[r2SCAN] Hf3ZrN [Pm-3m]: average QTAIM atomic volume of Hf = 19.4 Å^3, average QTAIM atomic volume of Zr = 21.2 Å^3, average QTAIM atomic volume of N = 12.2 Å^3
[r²SCAN+U] Tl2Ra2Ca2Cu3O10 [Imm2]: average QTAIM atomic volume of Tl = 19.3 Å^3, average QTAIM atomic volume of Ra = 25.5 Å^3, average QTAIM atomic volume of Ca = 11.1 Å^3, average QTAIM atomic volume of Cu = 10.8 Å^3, average QTAIM atomic volume of O = 13.4 Å^3
[r²SCAN+rVV10] C10H16Br4Se [C2/c]: average QTAIM atomic volume of C = 8.3 Å^3, average QTAIM atomic volume of H = 6.3 Å^3, average QTAIM atomic volume of Se = 19.1 Å^3, average QTAIM atomic volume of Br = 36.5 Å^3
[r²SCAN+rVV10] LiBiSn2Se4 [P2/m]: average QTAIM atomic volume of Li = 4.2 Å^3, average QTAIM atomic volume of Bi = 24.1 Å^3, average QTAIM atomic volume of Sn = 22.8 Å^3, average QTAIM atomic volume of Se = 32.3 Å^3
[r²SCAN+U] Ba2Tb2Co4O11 [P2]: average QTAIM atomic volume of Ba = 20.9 Å^3, average QTAIM atomic volume of Tb = 13.3 Å^3, average QTAIM atomic volume of Co = 8.1 Å^3, average QTAIM atomic volume of O = 11.6 Å^3
[r2SCAN] LaY3Sc [C2/c]: average QTAIM atomic volume of La = 37.9 Å^3, average QTAIM atomic volume of Y = 29.5 Å^3, average QTAIM atomic volume of Sc = 36.5 Å^3
[r2SCAN] CsTl2GaF6 [R-3m]: average QTAIM atomic volume of Cs = 36.7 Å^3, average QTAIM atomic volume of Tl = 29.7 Å^3, average QTAIM atomic volume of Ga = 6.5 Å^3, average QTAIM atomic volume of F = 14.8 Å^3
[r2SCAN] V10Ge6B [P-31m]: average QTAIM atomic volume of V = 10.6 Å^3, average QTAIM atomic volume of Ge = 17.8 Å^3, average QTAIM atomic volume of B = 11.8 Å^3
[r2SCAN] TiCo4Ga5 [P4/mmm]: average QTAIM atomic volume of Ti = 11.9 Å^3, average QTAIM atomic volume of Co = 12.0 Å^3, average QTAIM atomic volume of Ga = 12.8 Å^3
[r2SCAN] La3CmO7 [Cmcm]: average QTAIM atomic volume of La = 18.8 Å^3, average QTAIM atomic volume of Cm = 15.2 Å^3, average QTAIM atomic volume of O = 15.1 Å^3
[r²SCAN+U] CsLiNpBr6 [P-31c]: average QTAIM atomic volume of Cs = 40.2 Å^3, average QTAIM atomic volume of Li = 4.0 Å^3, average QTAIM atomic volume of Np = 19.6 Å^3, average QTAIM atomic volume of Br = 41.9 Å^3
[r²SCAN+U] K2AgCoF6 [P-1]: average QTAIM atomic volume of K = 19.1 Å^3, average QTAIM atomic volume of Ag = 17.9 Å^3, average QTAIM atomic volume of Co = 7.3 Å^3, average QTAIM atomic volume of F = 14.5 Å^3
[r2SCAN] Ag3O2(CO3)2 [P2_1/c]: average QTAIM atomic volume of Ag = 16.0 Å^3, average QTAIM atomic volume of C = 3.3 Å^3, average QTAIM atomic volume of O = 14.8 Å^3
[r2SCAN] La4Pd3Ga [Pmm2]: average QTAIM atomic volume of La = 24.4 Å^3, average QTAIM atomic volume of Pd = 28.3 Å^3, average QTAIM atomic volume of Ga = 27.4 Å^3
[r2SCAN] TiCrIrAl [F-43m]: average QTAIM atomic volume of Ti = 9.3 Å^3, average QTAIM atomic volume of Cr = 13.1 Å^3, average QTAIM atomic volume of Ir = 27.5 Å^3, average QTAIM atomic volume of Al = 6.4 Å^3
[r2SCAN] Ba2In2Ge2As [C2/m]: average QTAIM atomic volume of Ba = 29.6 Å^3, average QTAIM atomic volume of In = 32.6 Å^3, average QTAIM atomic volume of Ge = 29.5 Å^3, average QTAIM atomic volume of As = 33.6 Å^3
[r2SCAN] CaCu5-type LaNi5 [P6/mmm]: average QTAIM atomic volume of La = 19.2 Å^3, average QTAIM atomic volume of Ni = 12.9 Å^3
[r2SCAN] La4Cu3Si [Pmm2]: average QTAIM atomic volume of La = 26.9 Å^3, average QTAIM atomic volume of Cu = 23.1 Å^3, average QTAIM atomic volume of Si = 27.0 Å^3
[r²SCAN+U] KNpPuBr6 [P-31c]: average QTAIM atomic volume of K = 23.4 Å^3, average QTAIM atomic volume of Np = 22.5 Å^3, average QTAIM atomic volume of Pu = 25.0 Å^3, average QTAIM atomic volume of Br = 44.9 Å^3
[r2SCAN] Ba2Sr3Au2 [C2/m]: average QTAIM atomic volume of Ba = 43.5 Å^3, average QTAIM atomic volume of Sr = 35.3 Å^3, average QTAIM atomic volume of Au = 52.3 Å^3
[r2SCAN] SrPdZrS3 [P2_1/m]: average QTAIM atomic volume of Sr = 18.3 Å^3, average QTAIM atomic volume of Pd = 18.1 Å^3, average QTAIM atomic volume of Zr = 12.6 Å^3, average QTAIM atomic volume of S = 25.8 Å^3
[r2SCAN] KRu(PO4)2 [P-1]: average QTAIM atomic volume of K = 20.5 Å^3, average QTAIM atomic volume of Ru = 9.6 Å^3, average QTAIM atomic volume of P = 3.0 Å^3, average QTAIM atomic volume of O = 15.7 Å^3
[r2SCAN] Cs2PbF8 [C2/m]: average QTAIM atomic volume of Cs = 36.2 Å^3, average QTAIM atomic volume of Pb = 13.1 Å^3, average QTAIM atomic volume of F = 16.8 Å^3
[r²SCAN+rVV10] K3As [P6_3/mmc]: average QTAIM atomic volume of K = 26.7 Å^3, average QTAIM atomic volume of As = 65.4 Å^3